Computed values

r2SCAN predicts that YAsP$_{4}$ in P2$_{1}$/m has a hole band mass in a direction inclined at 19° to [100] of 0.61 m0, a hole mass along the b-axis of 1.1 m0 and a hole effective mass at 19° from the c* axis of 1.6 m0. r2SCAN gives Na$_{3}$SrO$_{8}$ in Fmmm a spontaneous magnetization of 0.22 T and a spin polarization at the Fermi level of -100 %. PBEsol gives CdLa$_{2}$O$_{2}$ in I4/mmm a heat of formation of -2.39 eV per atom. r2SCAN+rVV10 predicts that SrLiSb$_{2}$ in P4/nmm has a V/N of 28.5 A^3/atom. r2SCAN+rVV10 gives tetragonal Ti$_{5}$Si$_{4}$(001)/cubic TaC(100) a W$_{sep}$ of 2.29 J/m², a smallest cross-interface atomic separation of 1.90 angstrom and a work function difference (Ti$_{5}$Si$_{4}$ minus TaC) of -0.108 eV. r2SCAN gives Ga$_{3}$Ir$_{4}$Zr in P4/mmm a Drude plasma frequency of 5.32 eV, a v$_{F}$,rms of 7.43 ×10⁵ m/s, a ρ$_{0λ}$ product of 13.5 ×10⁻¹⁶ Ω m², a minimum unscreened plasma frequency of 4.20 eV, a largest intraband plasma frequency of 7.04 eV and a product of resistivity and electron mean free path along the most favourable axis of 7.82 ×10⁻¹⁶ Ω m². PBEsol gives PbTiSe3 in Amm2 a V/N of 25.6 A^3/atom. r2SCAN+D4 predicts that the (0001) face of Y$_{5}$Cu$_{2}$O$_{6}$H$_{2}$Se$_{2}$S$_{2}$ in R$\bar{3}$m has a work function of 1.56 eV. r2SCAN gives Al$_{4}$CO$_{4}$ in Cmc2$_{1}$ (remark: signs depend on the cell's orientation) an electronic contribution to the Pockels coefficient r$_{33}$ of 0.51 pm/V and an electronic contribution to the Pockels coefficient r$_{23}$ of -0.02 pm/V. PBEsol predicts that AgKCsSb in P2$_{1}$/m (-1.2% (001) biaxial strain) has a minimum optical phonon frequency ω$_{min}$ at the Γ point (imaginary modes negative) of 44.00 cm^-1. r2SCAN gives Cd$_{3}$As$_{2}$O$_{8}$ in P$\bar{1}$ a heat of formation of -1.42 eV per atom. When Cd3As2O8 (phase not stated) is measured, the formation enthalpy is -1934.3 kJ/mol (298.15 K). AK13 predicts that Zn$_{3}$Al$_{3}$Si$_{2}$TaO$_{14}$ in P321 has a theoretical direct band gap of 4.634 eV. HSE06 gives Si on Hf's site next to Ta on Hf's site in HfO2 in Pca21 (remark: the host may rearrange around Si_Hf–Ta_Hf(+3)) a binding energy (positive = bound) for Fermi level at the host's own trapped hole's level of 0.25 eV. r2SCAN+rVV10 gives a Pb(111) coating on Al-terminated aluminium diboride-type AlB$_{2}$(10$\bar{1}$4) a W$_{sep}$ of 1.13 J/m², a work of adhesion (capped at twice the metal surface energy) of 0.93 J/m², a Young contact angle θ$_{Y}$ of 0 deg and a film–substrate separation of 2.04 angstrom. r2SCAN predicts that GaCa$_{3}$As$_{3}$ in Pnma has a minimum Ga–As interatomic distance of 2.51 angstrom and a minimum Ca–As interatomic distance of 2.90 angstrom. r2SCAN gives BeGeS$_{2}$Cl$_{2}$ in I$\bar{4}$2d (temperature: 300) a lattice contribution to the thermal conductivity at room temperature, maximized over direction (Boltzmann equation, r2SCAN functional) of 1.29 W/(m·K), an isotope-pure κ$_{ph}$ at room temperature, averaged over directions (BTE, r2SCAN) of 1.16 W/(m·K), a four-phonon (4ph) share of scattering among the phonons responsible for heat transport at room temperature from the Peierls–Boltzmann equation in r2SCAN of 11.0 %, a thermal-conductivity-weighted median phonon mean free path at room temperature from r2SCAN BTE calculations of 29.7 nm, a BTE-calculated LTC along the a axis at room temperature using r2SCAN of 1.07 W/(m·K) and a lattice thermal cond. κ$_{latt}$ ∥ b (T = 300 K, r2SCAN, Boltzmann eq.) of 1.07 W/(m·K). HSE06 gives Bi on Si's site in amorphous Si2N2O (mean over sites) (remark: this method missed its lab check in oxides; a learned potential made the glass; often inside a band) an ε$_{vert}$(-1→-2) − E$_{VBM}$ of 5.42 eV and an E$_{CBM}$ − ε$_{vert}$(-1→-2) of -0.71 eV. r2SCAN gives neutral interstitial N in Zr$_{3}$Hf$_{2}$YN$_{6}$ in P$\bar{1}$ (vs. pure elements, 36 atoms/cell) an energy of formation of 2.49 eV. PET-OMat-S (machine-learned potential) predicts that CuRhIrBa in R3m has a V/N of 23.0 A^3/atom. r2SCAN+U gives Ba2Cu2RuO6 in Cm an energy above the convex hull of 94 meV atom⁻¹ and a ρ$_{calc}$ of 6.38 g/cm^3. r2SCAN+rVV10 predicts that NbBr$_{3}$ in P$\bar{1}$ has an electron effective mass m$_{e}$* at 13° to [110] of 2.5 m0, an electron effective mass m$_{e}$* at 19° to [1$\bar{1}$0] of 7.7 m0 and an electron effective mass at 15° from c* of 17 m0. PBEsol+D3(BJ) predicts that the (100) face of Cs$_{2}$TeCl$_{4}$Br$_{2}$ in I4/mmm (film 7.5 angstroms in thickness) has a surface ionization potential (IP) of 6.33 eV. r2SCAN+U+rVV10 predicts that Mn$_{5}$NaCl$_{12}$ in C2/m has a heat of formation of -1.59 eV per atom. r2SCAN+D4 gives NaCl-type BiY a ρ$_{calc}$ of 7.90 g/cm^3, an E$_{hull}$ (compound itself excluded from the hull) of -271 meV atom⁻¹ and a Fermi-level density of states of 0.11 per eV per atom. r2SCAN gives Y$_{8}$AsP$_{3}$Se$_{4}$ in R$\bar{3}$m a Drude plasma frequency of 4.21 eV, a v$_{F}$,rms of 6.86 ×10⁵ m/s, a ρ$_{0λ}$ product of 19.9 ×10⁻¹⁶ Ω m², a minimum unscreened plasma frequency of 3.54 eV, a largest intraband plasma frequency of 4.50 eV and a product of resistivity and electron mean free path along the most favourable axis of 17.5 ×10⁻¹⁶ Ω m². r2SCAN predicts that Cu6Zn3As4S12 in R3 (remark: signs depend on the cell's orientation) has an e$_{11}$ of -0.03 C/m², an e$_{14}$ of 0.00 C/m², an e$_{15}$ of -0.05 C/m², an e$_{22}$ of -0.06 C/m², an e$_{31}$ of -0.12 C/m² and an e$_{33}$ of 0.00 C/m². r2SCAN+U+rVV10 gives CrB$_{2}$F$_{8}$ in C2/m a ⟨μ$_{spin}$(Cr)⟩ including induced moments of 4 μB. r2SCAN predicts that Cu$_{4}$HfSc$_{2}$Si$_{4}$ in Immm has a 44 component of the elastic stiffness tensor in Voigt notation of 91.4 GPa, a 55 component of the elastic stiffness tensor in Voigt notation of 81.1 GPa and a 66 component of the elastic stiffness tensor in Voigt notation of 118 GPa. r2SCAN gives GaPtEr in Pnma a density of states at the Fermi level with spin-orbit coupling of 0.42 per eV per atom. r2SCAN gives AgPt$_{2}$Hf in I4/mmm a Hf-site field-gradient asymmetry parameter of 0.00, an EFG V$_{zz}$ (Ag) of -7.54 ×10²¹ V/m² and an Ag-site field-gradient asymmetry parameter of 0.00. PET-OMat-S (machine-learned potential) predicts that Al5N2P2Sb in R3m (remark: without LO-TO splitting) has a highest Γ-point phonon frequency of 693 cm^-1. r2SCAN gives AgCuHf$_{4}$ in P4/mmm an EFG V$_{zz}$ (Cu) of -4.63 ×10²¹ V/m², a Cu-site field-gradient asymmetry parameter of 0.00, a size of the Cu NMR quadrupolar coupling C$_{Q}$ of 24.6 MHz, a highest NQR transition frequency for Cu of 12.3 MHz, an EFG V$_{zz}$ (Ag) of -5.89 ×10²¹ V/m² and an Ag-site field-gradient asymmetry parameter of 0.00.